{"formula": "Ir₃CaB₂", "sg": "P6/mmm", "xc": "DFT-r2SCAN", "plasma frequency [eV]": 4.17, "rms band velocity at the Fermi level [×10⁵ m/s]": 7.30, "resistivity–mean free path product (ρλ) [×10⁻¹⁶ Ω m²]": 21.3, "minimum unscreened plasma frequency [eV]": 4.16, "plasma frequency along the direction where it is highest [eV]": 4.17, "ρ0λ along the best axis [×10⁻¹⁶ Ω m²]": 20.2}
{"formula": "Nb₆O₁₃", "sg": "C2/m", "xc": "DFT-r2SCAN", "plasma frequency [eV]": 0.98, "rms band velocity at the Fermi level [×10⁵ m/s]": 1.21, "resistivity–mean free path product (ρλ) [×10⁻¹⁶ Ω m²]": 71.1, "minimum unscreened plasma frequency [eV]": 0.54, "plasma frequency along the direction where it is highest [eV]": 1.27, "ρ0λ along the best axis [×10⁻¹⁶ Ω m²]": 50.3}
{"formula": "Y3Mg3PdAg2", "sg": "P-62m", "xc": "DFT-r2SCAN", "plasma frequency [eV]": 3.70, "rms band velocity at the Fermi level [×10⁵ m/s]": 3.56, "resistivity–mean free path product (ρλ) [×10⁻¹⁶ Ω m²]": 14.9, "minimum unscreened plasma frequency [eV]": 3.00, "plasma frequency along the direction where it is highest [eV]": 4.79, "ρ0λ along the best axis [×10⁻¹⁶ Ω m²]": 8.59}
{"formula": "TbMnSi", "sg": "Pnma", "xc": "DFT-r2SCAN", "plasma frequency [eV]": 1.83, "rms band velocity at the Fermi level [×10⁵ m/s]": 1.86, "resistivity–mean free path product (ρλ) [×10⁻¹⁶ Ω m²]": 29.4, "minimum unscreened plasma frequency [eV]": 1.47, "plasma frequency along the direction where it is highest [eV]": 2.16, "ρ0λ along the best axis [×10⁻¹⁶ Ω m²]": 21.4}
{"formula": "Ba4TiIr3O12", "sg": "R-3m", "xc": "DFT-r2SCAN", "plasma frequency [eV]": 0.99, "rms band velocity at the Fermi level [×10⁵ m/s]": 1.24, "resistivity–mean free path product (ρλ) [×10⁻¹⁶ Ω m²]": 65.0, "minimum unscreened plasma frequency [eV]": 0.93, "plasma frequency along the direction where it is highest [eV]": 1.11, "ρ0λ along the best axis [×10⁻¹⁶ Ω m²]": 55.4}
{"formula": "Pt₁₂TiY₃", "sg": "P4/mmm", "xc": "DFT-r2SCAN", "plasma frequency [eV]": 3.55, "rms band velocity at the Fermi level [×10⁵ m/s]": 3.65, "resistivity–mean free path product (ρλ) [×10⁻¹⁶ Ω m²]": 16.5, "minimum unscreened plasma frequency [eV]": 2.91, "plasma frequency along the direction where it is highest [eV]": 3.84, "ρ0λ along the best axis [×10⁻¹⁶ Ω m²]": 13.9}
{"formula": "Sn₃Zn₅Sr₂", "sg": "P4mm", "xc": "DFT-r2SCAN", "plasma frequency [eV]": 4.15, "rms band velocity at the Fermi level [×10⁵ m/s]": 7.72, "resistivity–mean free path product (ρλ) [×10⁻¹⁶ Ω m²]": 23.5, "minimum unscreened plasma frequency [eV]": 2.36, "plasma frequency along the direction where it is highest [eV]": 4.81, "ρ0λ along the best axis [×10⁻¹⁶ Ω m²]": 18.0}
{"formula": "CoFeLaSi₂", "sg": "I4̄m2", "xc": "DFT-r2SCAN", "plasma frequency [eV]": 2.46, "rms band velocity at the Fermi level [×10⁵ m/s]": 2.35, "resistivity–mean free path product (ρλ) [×10⁻¹⁶ Ω m²]": 20.3, "minimum unscreened plasma frequency [eV]": 2.29, "plasma frequency along the direction where it is highest [eV]": 2.54, "ρ0λ along the best axis [×10⁻¹⁶ Ω m²]": 19.0}
{"formula": "NiMgY", "sg": "C2/m", "xc": "DFT-r2SCAN", "plasma frequency [eV]": 3.78, "rms band velocity at the Fermi level [×10⁵ m/s]": 4.06, "resistivity–mean free path product (ρλ) [×10⁻¹⁶ Ω m²]": 14.9, "minimum unscreened plasma frequency [eV]": 3.06, "plasma frequency along the direction where it is highest [eV]": 4.27, "ρ0λ along the best axis [×10⁻¹⁶ Ω m²]": 11.9}
{"formula": "FeCr₃Zr₂", "sg": "C2/m", "xc": "DFT-r2SCAN", "plasma frequency [eV]": 3.11, "rms band velocity at the Fermi level [×10⁵ m/s]": 3.02, "resistivity–mean free path product (ρλ) [×10⁻¹⁶ Ω m²]": 15.9, "minimum unscreened plasma frequency [eV]": 2.83, "plasma frequency along the direction where it is highest [eV]": 3.42, "ρ0λ along the best axis [×10⁻¹⁶ Ω m²]": 13.6}
{"formula": "In₄Sr₃Ge₄", "sg": "Immm", "xc": "DFT-r2SCAN", "plasma frequency [eV]": 3.39, "rms band velocity at the Fermi level [×10⁵ m/s]": 6.16, "resistivity–mean free path product (ρλ) [×10⁻¹⁶ Ω m²]": 29.4, "minimum unscreened plasma frequency [eV]": 2.54, "plasma frequency along the direction where it is highest [eV]": 3.96, "ρ0λ along the best axis [×10⁻¹⁶ Ω m²]": 21.6}
{"formula": "Bi₃SnY₄", "sg": "Pm3̄m", "xc": "r²SCAN+rVV10", "plasma frequency [eV]": 3.18, "rms band velocity at the Fermi level [×10⁵ m/s]": 6.68, "resistivity–mean free path product (ρλ) [×10⁻¹⁶ Ω m²]": 33.0}
{"formula": "VTl₃Br₇", "sg": "C2", "xc": "r²SCAN+U+rVV10", "plasma frequency [eV]": 0.54, "rms band velocity at the Fermi level [×10⁵ m/s]": 1.85, "resistivity–mean free path product (ρλ) [×10⁻¹⁶ Ω m²]": 336, "minimum unscreened plasma frequency [eV]": 0.32, "plasma frequency along the direction where it is highest [eV]": 0.71, "ρ0λ along the best axis [×10⁻¹⁶ Ω m²]": 207}
{"formula": "GaSc₄C₂Sb", "sg": "P6̄m2", "xc": "DFT-r2SCAN", "plasma frequency [eV]": 4.50, "rms band velocity at the Fermi level [×10⁵ m/s]": 8.09, "resistivity–mean free path product (ρλ) [×10⁻¹⁶ Ω m²]": 21.3, "minimum unscreened plasma frequency [eV]": 0.41, "plasma frequency along the direction where it is highest [eV]": 5.50, "ρ0λ along the best axis [×10⁻¹⁶ Ω m²]": 14.3}
{"formula": "SnInMgLa", "sg": "Pmmm", "xc": "DFT-r2SCAN", "plasma frequency [eV]": 5.20, "rms band velocity at the Fermi level [×10⁵ m/s]": 7.81, "resistivity–mean free path product (ρλ) [×10⁻¹⁶ Ω m²]": 15.1, "minimum unscreened plasma frequency [eV]": 4.96, "plasma frequency along the direction where it is highest [eV]": 5.53, "ρ0λ along the best axis [×10⁻¹⁶ Ω m²]": 13.3}
{"formula": "NiIr", "sg": "C2/m", "xc": "DFT-r2SCAN", "plasma frequency [eV]": 4.19, "rms band velocity at the Fermi level [×10⁵ m/s]": 2.90, "resistivity–mean free path product (ρλ) [×10⁻¹⁶ Ω m²]": 9.13, "minimum unscreened plasma frequency [eV]": 3.60, "plasma frequency along the direction where it is highest [eV]": 4.87, "ρ0λ along the best axis [×10⁻¹⁶ Ω m²]": 6.98}